## orthorhombic W2GeSiO8 (Cmm2)
optB86b-vdW results
volume of the conventional unit cell: 240.4 Å³
number of atoms in the cell: 24